## ZnTiF6 (space group Fm-3m)
r2SCAN results
unit cell volume (Z = 4): 466.5 Å³

## NaAsSe3 (space group C2/m, No. 12)
r2SCAN results
cell volume V (Z = 4): 550.3 Å³

## Ba2SrZn (space group P4mm, No. 99)
HSE06 results
volume of the conventional unit cell: 192.3 Å³
number of formula units Z: 1

## In4TeSe2S (space group P3m1, No. 156)
PBE+D3(BJ) results
volume of the unit cell: 239.7 Å³
number of atoms in the cell: 8
volume per atom: 29.96 Å³

## YMn3Nb3Ge6 (space group P6mm)
r2SCAN results
remark: doubtful
cell volume V: 226.6 Å³
number of atoms in the cell: 13

## PbSn2 (space group Fm-3m, No. 225)
PET-OMAD-S (machine-learned potential) results
cell volume V: 394.1 Å³
number of formula units Z: 4
volume per atom: 32.84 Å³

## Sc2GeTe (space group P-3m1, No. 164)
r2SCAN results
cell volume V: 379.6 Å³
number of atoms in the cell: 16

## PdNi3Ge2Si2 (space group Pm)
PBE results
unit-cell volume (8 atoms): 109.5 Å³
volume per atom: 13.69 Å³

## Ga2AlSb3 (space group Cc, No. 9)
PET-MAD-S 1.6+D3(BJ) (machine-learned potential) results
conventional cell volume (24 atoms): 687.5 Å³

## wurtzite-stannite Ag2ZnGeS4
HSE06 results
conventional cell volume (16 atoms): 348.8 Å³

## KNaSr3Ir8Si8 (space group I4mm, No. 107)
r2SCAN results
cell volume (Z = 2): 799.7 Å³
volume per atom: 19.04 Å³

## silver(II,III) oxide (space group P21/c, No. 14)
PBEsol results
volume of the unit cell (Z = 2): 181.2 Å³

## Cu2Se3S (space group Pm)
PBE results
conventional cell volume (6 atoms): 115.3 Å³

## LiAlS2 (space group P-4m2)
HSE06 results
unit cell volume (4 atoms): 77.85 Å³

## CsCrSe2 (space group R-3m, No. 166)
PBEsol results
unit cell volume (hexagonal axes, Z = 3): 302.9 Å³
volume per atom: 25.24 Å³

## B3GaN4 (space group P3m1, No. 156)
PBEsol results
unit cell volume (8 atoms): 57.12 Å³

## Ga5P4As (space group I-4m2, No. 119)
GFN1-xTB (tight binding) results
cell volume V: 455.4 Å³
number of atoms in the cell: 20

## skutterudite cobalt triarsenide (space group Im-3, No. 204)
B3LYP results
unit cell volume: 577.3 Å³
number of atoms in the cell: 32

## B4SbP3 (space group P-43m, No. 215)
GFN1-xTB (tight binding) results
cell volume: 104.5 Å³
number of atoms in the cell: 8

## FeGa3 (space group P42/mnm)
BLYP results
unit cell volume: 274.4 Å³
number of formula units Z: 4

## Sc2Ga3N5 (space group Pmn21, No. 31)
r2SCAN results
conventional cell volume: 235.8 Å³
number of formula units Z: 2

## W2Mo2Se5Te3 (space group P3m1, No. 156)
PBE+D3(BJ) results
unit cell volume: 256.5 Å³
number of formula units Z: 1

## ZrMoS4 (space group Pm)
r2SCAN+D3(BJ) results
unit-cell volume (6 atoms): 118.5 Å³

## In2Al3AsBi4 (space group R3m, No. 160)
PET-OMAD-S (machine-learned potential) results
volume of the unit cell (hexagonal axes, Z = 3): 967.6 Å³
volume per atom: 32.25 Å³